r2SCAN+D3(BJ) gives C7H5FO2 in No. 4 a cell volume V (30 atoms) of 287.1 Å³. rVV10 gives beta-Ge3N4 in No. 176 a conventional cell volume of 181.2 Å³ and a number of atoms in the cell of 14. rev-vdW-DF2 predicts that Sn2Ge3SeTe4 in No. 160 has a conventional cell volume (hexagonal axes) of 892.3 Å³ and a number of formula units Z of 3. DFT-r2SCAN predicts that MnRuBi3P in Pm (remark: not the ground state) has a unit cell volume (Z = 1) of 140.8 Å³. DFT-r2SCAN gives Nb2PdS5 in No. 12 a unit-cell volume (32 atoms) of 616.0 Å³. DFT-r2SCAN gives β-HgS in No. 216 a unit cell volume (8 atoms) of 208.3 Å³ and a volume per atom of 26.04 Å³. DFT-PBE gives BaCaTi2O6 in Cm a conventional cell volume of 255.5 Å³, a number of formula units Z of 2 and a volume per atom of 12.77 Å³. DFT-PBEsol gives Cd6HfO8 in No. 225 a unit-cell volume of 818.7 Å³ and a number of formula units Z of 4. DFT-HSE06 predicts that Zn4S2SeTe in No. 121 has a unit cell volume of 365.4 Å³, a number of atoms in the cell of 16 and a volume per atom of 22.84 Å³. DFT-PBEsol predicts that CdCuSb in No. 216 has a unit-cell volume (12 atoms) of 245.1 Å³. DFT-r2SCAN predicts that CaPdNiP2 in No. 22 has a cell volume V (Z = 4) of 308.8 Å³. PET-OMat-S (machine-learned potential) gives UNiGa5 in No. 123 (remark: not the ground state) a conventional cell volume of 122.6 Å³, a number of atoms in the cell of 7 and a volume per atom of 17.52 Å³. MACE-MPA-0 (machine-learned potential) gives Rb3ClBr2 in No. 164 a volume of the unit cell of 244.4 Å³, a number of atoms in the cell of 6 and a volume per atom of 40.74 Å³. r2SCAN-L gives TiWCAs in P63mc a unit cell volume of 106.8 Å³ and a number of atoms in the cell of 8. SevenNet-l3i5 (machine-learned potential) gives CrPd3Rh5 in Imm2 a unit-cell volume of 260.8 Å³ and a number of formula units Z of 2. PET-OMat-S (machine-learned potential) predicts that Ta2TiVSi4 in No. 10 has a unit cell volume (8 atoms) of 130.0 Å³. SCAN+rVV10 predicts that TiNbAl in No. 194 has a unit cell volume (6 atoms) of 99.32 Å³. DFT-PBE gives Ba2SrTi3O9 in No. 156 a volume of the conventional unit cell of 196.8 Å³ and a number of atoms in the cell of 15. SevenNet-l3i5 (machine-learned potential) predicts that Tl2TeO3 in C2/m has a cell volume V of 556.0 Å³, a number of formula units Z of 4 and a volume per atom of 23.17 Å³. DFT-r2SCAN gives Nb3Ru2Mo2 in No. 166 a cell volume (hexagonal axes, Z = 3) of 334.1 Å³ and a volume per atom of 15.91 Å³. DFT-r2SCAN predicts that La2Rh3Sn in No. 166 has a volume of the conventional unit cell (hexagonal axes) of 368.6 Å³ and a number of formula units Z of 3. DFT-PBEsol predicts that Mn6Fe6CoNi2 in Cm (remark: doubtful) has a unit cell volume of 305.9 Å³ and a number of formula units Z of 2. AM05 gives NaCl-type YbS a volume of the unit cell of 163.8 Å³ and a number of formula units Z of 4. r2SCAN+rVV10 gives TiRu2O7 in No. 136 a unit-cell volume (40 atoms) of 435.2 Å³.